Computed values

crystal, space group, theory, result
tetragonal calcium copper arsenide CaCu2As2, P4/nmm, DFT (r2SCAN), unit cell volume 176.0 Å³; number of formula units Z 2
tetragonal Ta2CN, P4/nmm, SevenNet-0 (machine-learned potential), unit cell volume 89.10 Å³; number of atoms in the cell 8